With r2SCAN, we obtain for HoAgSn [P63mc] a tin 5p occupation number per atom of 3.3 and an occupied Sn 5p band centre relative to EF of -2.69 eV. With r2SCAN, we obtain for trigonal FeCo2 [P-3m1] a Drude plasma frequency of 7.18 eV, an rms Fermi velocity ⟨v_F²⟩^(1/2) of 5.29 ×10⁵ m/s, an interconnect figure of merit ρλ of 7.02 ×10⁻¹⁶ Ω m², a min. plasma freq. of 7.17 eV, a maximum Drude plasma frequency of 7.20 eV and a figure of merit ρλ along the optimal transport axis of 6.94 ×10⁻¹⁶ Ω m². With r²SCAN+rVV10, with independent particles, we obtain for tetragonal GdPt2Si2 [P4/nmm] a film extinction coefficient at 365 nm of 1.84 and an optical constant n of the film at a wavelength of 365 nm of 2.55. With PBEsol, we obtain for orthorhombic SrAlSi [Cmcm] (on the lattice of CaAlSi) an electron-phonon coupling constant λ of 0.459 and an electron mean free path at 300 K of 5.598 nm.